DFT results

Calculations on Mo2SSe2Te in P3m1 with BEEF-vdW yield a unit cell volume of 134.6 Å³, a number of formula units Z of 1 and a volume per atom of 22.43 Å³.
Calculations on body-centered cubic Ni with r²SCAN yield a unit cell volume of 21.15 Å³ and a number of atoms in the cell of 2.
Calculations on Rb2NaMnO4 in P21/m with PBEsol yield a unit cell volume of 275.5 Å³ and a number of formula units Z of 2.
With PBEsol, we obtain for B20 OsSi a unit cell volume (8 atoms) of 106.7 Å³.
Calculations on zinc-blende GaAs in F-43m, No. 216 with PBEsol yield a unit cell volume (Z = 4) of 184.2 Å³ and a volume per atom of 23.02 Å³.
Calculations on BaCr2O4 in Pmmn with r²SCAN+U yield a unit cell volume (Z = 4) of 377.4 Å³ and a volume per atom of 13.48 Å³.
With r²SCAN, we obtain for LiTaO2 in P6_3/mmc, No. 194 a unit cell volume of 75.98 Å³ and a number of atoms in the cell of 8.
Calculations on CaIr2B2 in Fddd, No. 70 with r²SCAN yield a unit cell volume (Z = 8) of 585.9 Å³.
Calculations on CoPO4 in Cmcm, No. 63 with r²SCAN yield a unit cell volume (Z = 4) of 254.9 Å³.
With r²SCAN+rVV10, we obtain for MoGe4P4 in P-1, No. 2 a unit cell volume (Z = 2) of 341.1 Å³ and a volume per atom of 18.95 Å³.
With HSE06, we obtain for ScCoGe in Pnma, No. 62 a unit cell volume of 196.4 Å³, a number of atoms in the cell of 12 and a volume per atom of 16.37 Å³.
Calculations on Fe2CoPtNi2 in P4mm, No. 99 with r²SCAN yield a unit cell volume (Z = 1) of 71.95 Å³.
With PBEsol, we obtain for Cr6PGe5 in R32 a unit cell volume (hexagonal axes, 36 atoms) of 471.4 Å³.
Calculations on TiNi2 in Cmcm, No. 63 with PBEsol yield a unit cell volume (Z = 4) of 143.4 Å³.
Calculations on NbWCo4 in P-6m2 with r²SCAN yield a unit cell volume of 144.6 Å³, a number of atoms in the cell of 12 and a volume per atom of 12.05 Å³.
Calculations on ZrTiRu in I4mm with r²SCAN+SOC yield a unit cell volume of 102.5 Å³ and a number of formula units Z of 2.
Calculations on YbPbTe2 in R-3m, No. 166 with SevenNet-0 (machine-learned potential) yield a unit cell volume (hexagonal axes, 12 atoms) of 405.8 Å³.
Calculations on Sr2PbMoO6 in Fm-3m, No. 225 with PW91 yield a unit cell volume (40 atoms) of 639.8 Å³ and a volume per atom of 16.00 Å³.
With rev-vdW-DF2, we obtain for β-PbO a unit cell volume (8 atoms) of 158.9 Å³ and a volume per atom of 19.86 Å³.
With HSE06, we obtain for NaAlF4 in Cmcm, No. 63 a unit cell volume of 288.2 Å³ and a number of atoms in the cell of 24.
With vdW-DF-cx, we obtain for KInS2 in C2/c a unit cell volume of 1788 Å³, a number of atoms in the cell of 64 and a volume per atom of 27.94 Å³.
With r²SCAN, we obtain for In7P5Sb2 in R3m, No. 160 a unit cell volume (hexagonal axes, 42 atoms) of 1188 Å³.
Calculations on Ga5Ge2Bi in R-3m, No. 166 with r²SCAN yield a unit cell volume (hexagonal axes, Z = 30) of 6103 Å³.
With PBEsol+D3, we obtain for demicheleite-(Cl) (BiSCl) a unit cell volume of 287.1 Å³, a number of atoms in the cell of 12 and a volume per atom of 23.93 Å³.